Computed values

Within r2SCAN meta-GGA, monoclinic CrMnMgS4 (C2/c) is found to have a cell volume V (Z = 4) of 534.0 Å³ and a volume per atom of 19.07 Å³.
CaMg4O5 (R-3m) was studied in r2SCAN meta-GGA, where its cell volume V (hexagonal axes, Z = 6) equals 608.4 Å³.
Fe7(AsO4)6 (P-1) was studied in r2SCAN+U, where its cell volume V (Z = 1) equals 454.0 Å³.
Within r2SCAN meta-GGA, PbTaNbO6 (Cm) is found to have a cell volume V (Z = 2) of 267.8 Å³ and a volume per atom of 14.88 Å³.
Within DFT (PBEsol), wurtzite zinc monoxide is found to have a cell volume V (4 atoms) of 47.16 Å³.
triclinic RuCa4N4 (P-1) was studied in r2SCAN meta-GGA, where its cell volume V equals 273.2 Å³ and its number of formula units Z equals 2.
Within r2SCAN meta-GGA, Sr2SbBr (R-3m) is found to have a cell volume V (hexagonal axes, Z = 3) of 444.9 Å³ and a volume per atom of 37.08 Å³.
Within PET-OMat-S (machine-learned potential), tetragonal TlGaOs (I4mm) is found to have a cell volume V of 110.7 Å³ and a number of atoms in the cell of 6.
hexagonal Al3PtHf3Ge2 (P-62m) was studied in DFT (PBEsol), where its cell volume V equals 152.5 Å³ and its number of formula units Z equals 1.
Within r2SCAN meta-GGA, tetragonal SnCdPb2Te4 (P4mm) is found to have a cell volume V of 261.2 Å³ and a number of formula units Z of 1.
trigonal arsenic monoselenide (P-3m1) was studied in PBE+D3(BJ), where its cell volume V (12 atoms) equals 263.5 Å³.
tetragonal InCu2BS4 (I-42m) was studied in r2SCAN meta-GGA, where its cell volume V (Z = 2) equals 275.7 Å³.
rhombohedral PbZn3CdO6 (R3m) was studied in DFT (PBEsol), where its cell volume V (hexagonal axes) equals 432.1 Å³, its number of formula units Z equals 3 and its volume per atom equals 13.09 Å³.
Within GFN1-xTB (tight binding), zinc-blende InAs (F-43m) is found to have a cell volume V of 225.2 Å³ and a number of atoms in the cell of 8.
Within r2SCAN meta-GGA, rhombohedral NbTa3Ca3N8 (R-3m) is found to have a cell volume V (hexagonal axes, Z = 3) of 568.8 Å³.
monoclinic RbSb (P2_1/c) was studied in r2SCAN meta-GGA, where its cell volume V (16 atoms) equals 684.7 Å³.
Within DFT (PBE), tetragonal Ti3Mg2Ba2O10 (P4/mmm) is found to have a cell volume V of 201.3 Å³ and a number of atoms in the cell of 17.
cubic TiSi5N8 (F-43m) was studied in WC, where its cell volume V equals 493.2 Å³ and its number of atoms in the cell equals 56.
tetragonal Mg4Y3Sr (P4/mmm) was studied in PBEsol+U, where its cell volume V (Z = 1) equals 226.7 Å³.
Within PET-OMat-S (machine-learned potential), rhombohedral InPt3Sc4 (R-3m) is found to have a cell volume V (hexagonal axes, 24 atoms) of 458.3 Å³ and a volume per atom of 19.10 Å³.
L12 Ni3Pt was studied in DFT (PBEsol), where its cell volume V (Z = 1) equals 46.68 Å³.
LuGaO3 (P63/mmc) was studied in SevenNet-l3i5 (machine-learned potential), where its cell volume V equals 121.3 Å³, its number of atoms in the cell equals 10 and its volume per atom equals 12.13 Å³.
Within DFT (PBE), fcc elemental lead is found to have a cell volume V of 128.4 Å³ and a number of atoms in the cell of 4.
Within DFT (PBEsol), SrAgCuGe2 (F222) is found to have a cell volume V of 389.4 Å³ and a number of atoms in the cell of 20.